Computed values

1. hexagonal ZrSc₂O (space group P6₃/mmc): DFT (r2SCAN) formation energy -1.6 eV per atom